* C15H11N3O4S (P21): r²SCAN+rVV10 shifted to the HSE06 gap long-wavelength refractive index 1.90, high-frequency relative permittivity 3.60, refractive index at 589 nm 2.02, static electronic birefringence 0.173, 589 nm birefringence 0.222, direct absorption onset at α = 1 μm⁻¹ 2.32 eV
* HoAl3(BO3)4 (R32), Ho vacancy: r²SCAN with HSE06 band edges number of unpaired spins in the -2 charge state (4f electrons not counted) 1, number of unpaired spins in the -3 charge state (4f electrons not counted) 0.00